Simulation summary

Formula	Symmetry	Method	Result
Gd$_4$TiO$_4$Se$_4$	C2/m	r2SCAN	avg. Bader charge (Gd) 2.04 e; avg. Bader charge (Ti) 1.98 e; avg. Bader charge (O) -1.34 e; avg. Bader charge (Se) -1.20 e
C$_{30}$H$_{28}$Cl$_2$N$_4$O$_2$Pt	P$\bar{1}$	r²SCAN+rVV10	avg. Bader charge (N) -0.87 e; avg. Bader charge (H) 0.06 e; avg. Bader charge (Pt) 0.72 e; avg. Bader charge (C) 0.12 e; avg. Bader charge (O) -0.81 e; avg. Bader charge (Cl) -0.54 e